NdBi2O4Br (P4/mmm), O vacancy
functional: r²SCAN with HSE06 band edges
remark: further charges may be stable; 4f levels left out
(2+/1+) defect level above the top of the valence band: 2.12 eV
(2+/1+) defect level below the bottom of the conduction band: 0.02 eV
(1+/0) defect level above the top of the valence band: 2.13 eV
(1+/0) defect level below the bottom of the conduction band: 0.01 eV

Ba2ZnBi2 (Ibam), K-for-Ba substitution
functional: HSE06
(0/1-) defect level above the top of the valence band: 0.01 eV
(0/1-) defect level below the bottom of the conduction band: 0.54 eV